{"compound": "C30H44S4", "space_group": "P-1, #2", "method": "r2SCAN+rVV10", "electrons per atom (filled shells, C 2p)": 3.2, "band centre from the valence band top (filled shells, C 2p) [eV]": -5.22, "electrons per atom (filled shells, H 1s)": 0.7, "band centre from the valence band top (filled shells, H 1s) [eV]": -5.06, "electrons per atom (filled shells, S 3p)": 3.9, "band centre from the valence band top (filled shells, S 3p) [eV]": -4.15}
{"compound": "Ga2 Y1 Zn1", "space_group": "Cmcm, #63", "method": "r2SCAN, from the Fermi surface", "mean plasma frequency [eV]": 4.50}
{"compound": "Ag1 Al3 Y6", "space_group": "P21/m, #11", "method": "DFT-r2SCAN", "states at the Fermi level [per eV per atom]": 0.81}
{"compound": "sinoite (Si2N2O)", "system": "P_Si–B_Si pair", "method": "DFT-HSE06", "binding energy (positive if they attract) (B_Si(0) + P_Si(+1) → B_Si–P_Si(+1)) [eV]": 0.24, "binding energy (positive if they attract) (B_Si(-1) + P_Si(+1) → B_Si–P_Si(0)) [eV]": 1.07, "binding energy (positive if they attract) (B_Si(-1) + P_Si(-1) → B_Si–P_Si(-2)) [eV]": -0.13}
{"compound": "Ag1 Cl6 Na2 Pb1", "space_group": "R3, #146", "method": "r2SCAN+rVV10", "states at Fermi level with spin-orbit coupling [per eV per atom]": 0.26}
{"compound": "Al2 La4 O9", "space_group": "P21/c, #14", "system": "temperature: 300", "method": "DFT-r2SCAN", "share of the heat-carrying phonons' scattering that is by four-phonon collisions at 300 K by the Boltzmann equation in r2SCAN [%]": 11.2, "free path beyond which half of the heat is carried at 300 K by the Boltzmann equation in r2SCAN [nm]": 40.8}
{"compound": "Ag2 Se1 Si1 Te2", "space_group": "Cmc21, #36", "method": "r2SCAN + spin-orbit coupling", "remark": "The undoped crystal's own electrons and holes change the coefficient by 10 μV/K or more up to 10¹⁸ per cm³ at 600 K and up to 10¹⁹ at 900 K, and the second set's often at heavier doping and lower temperature too. Those values hang on the gap, and on giving electrons and holes the same relaxation time. r2SCAN usually makes a gap too narrow. HSE06 gives these bands a gap of 1.03 eV", "undoped conductivity over relaxation time (a, 600 K) [×10¹⁸ per Ω m s]": 0.0079, "undoped conductivity over relaxation time (a, 900 K) [×10¹⁸ per Ω m s]": 0.10, "undoped conductivity over relaxation time (b, 600 K) [×10¹⁸ per Ω m s]": 0.0051, "undoped conductivity over relaxation time (b, 900 K) [×10¹⁸ per Ω m s]": 0.065, "undoped conductivity over relaxation time (c, 600 K) [×10¹⁸ per Ω m s]": 0.013, "undoped conductivity over relaxation time (c, 900 K) [×10¹⁸ per Ω m s]": 0.15}
{"compound": "N1 Sc2 Sn2 Y2", "space_group": "I4/mmm, #139", "method": "DFT-r2SCAN", "site moments (Y) [μB]": 0.08, "site moments (Sc) [μB]": 0.12, "site moments (Sn) [μB]": -0.04}
{"compound": "Ni1 Se3 U1(010) slab", "space_group": "Pnma, #62", "system": "Ni termination above Se and, on the other side, Se termination above USe", "method": "DFT-r2SCAN", "mean surface energy [J/m²]": 0.68, "mean tensile surface stress averaged over directions [N/m]": 1.2}
{"compound": "Ge1 Se2", "space_group": "I-42d, #122", "system": "biaxial ε∥ = -3%, (110) plane", "method": "r2SCAN+D3(BJ)-ATM", "mean electronic relative permittivity": 6.688, "long-wavelength refractive index (mean over directions)": 2.586, "measured": "unstrained Ge1 Se2 (phase not stated): refractive index 2.65 (at 589 nm, least principal value)"}
{"compound": "Al4 As5 Ga1", "space_group": "I-4m2, #119", "method": "mBJ", "hole mass (harmonic mean over directions) [m_e]": 0.287}
{"compound": "anti-PbCl2-type Rb2S", "method": "the Bethe-Salpeter equation for an X-ray absorption spectrum (on r2SCAN's bands)", "cross-section at the first peak of the S K edge by the Bethe-Salpeter equation [Mb]": 0.22}
{"compound": "Al1 Na1 O4 Si1", "space_group": "Pca21, #29", "system": "V_O center, on the 4a site, fractional coordinates 0.24, 0.35, 0.4", "method": "r2SCAN with HSE06 band edges", "remark": "further charges may be stable", "zero phonon line (electron capture at charge +2) [eV]": 3.55, "relaxation energy (electron capture at charge +2) [eV]": 2.82, "mean phonon energy (electron capture at charge +2) [meV]": 13, "lower bound on the Huang Rhys factor (electron capture at charge +2)": 213.5, "classical barrier to nonradiative capture (electron capture at charge +2) [eV]": 0.05}
{"compound": "ZnFe2F6", "space_group": "P42/mnm", "method": "r2SCAN+U and HSE06", "highest polar longitudinal frequency [cm-1]": 533}
{"compound": "Ce4 Si1 Sn3", "space_group": "Pm, #6", "method": "DFT-r2SCAN", "remark": "One compound that might be among its lowest competing phases, Ce5Sn4 (structure by analogy, space group P4_12_12, with 36 atoms in its primitive cell), went uncalculated, so the energy above the hull may be too low", "energy above hull [meV/atom]": 37}
{"compound": "Al4 Ru5 Ti1", "space_group": "P4/mmm, #123", "method": "DFT-PBEsol", "lowest optical phonon at the zone centre (negative if imaginary) [cm⁻¹]": 79.50, "resistivity from phonons at 300 K (in the basal plane) [μΩ cm]": 9.542, "resistivity from phonons at 300 K (along c) [μΩ cm]": 24.39, "electron-phonon coupling constant λ": 0.351, "electrons' mean free path at 300 K [nm]": 7.776}
{"compound": "Na1 S2 Tm1", "space_group": "R-3m, #166", "method": "GW (G0W0 from r2SCAN)", "remark": "4f levels left out", "computed least direct gap [eV]": 5.07, "quasiparticle weight at valence top": 0.78, "quasiparticle weight at conduction bottom": 0.81}
{"compound": "CsTl4Sb2", "space_group": "Cmmm", "method": "r2SCAN+rVV10", "colour CIELAB (L*)": 78, "colour CIELAB (a*)": 1, "colour CIELAB (b*)": 4, "colour CIELAB (C*)": 4}
{"compound": "V5Mn4Ir", "space_group": "P4/mmm", "method": "DFT-r2SCAN", "mean Bader charge (V) [e]": 0.72, "mean Bader charge (Mn) [e]": -0.55, "mean Bader charge (Ir) [e]": -1.42}
{"compound": "Mg3Ir4Sn", "space_group": "Pmmm", "method": "DFT-r2SCAN", "interband ε2 (3 eV)": 11, "interband ε2 (5 eV)": 6.5}
{"compound": "Au2 Mg8 Rh1", "space_group": "C2/m, #12", "method": "DFT-r2SCAN", "states at Fermi level with spin-orbit coupling [per eV per atom]": 0.35}
{"compound": "zinc-blende GaP", "space_group": "F-43m", "system": "N on P's site next to S on P's site", "method": "DFT-HSE06", "remark": "the host may rearrange around N_P–S_P(-1); shallow levels aren't counted", "lowest stable charge [e]": -1}
{"compound": "Cs2 O3 Pb2", "space_group": "I213, #199", "method": "r2SCAN+rVV10", "shear modulus [GPa]": 10, "Young's modulus [GPa]": 26}
{"compound": "Mg1 S3 Zr1", "space_group": "P21/m, #11", "method": "DFT-HSE06", "computed band gap [eV]": 1.9}